Q: What does hybrid DFT (HSE06) give for PbZn4Te5 [I-4m2, No. 119]?
A: The computed smallest valence-to-conduction band gap at the same k-point is 1.957 eV.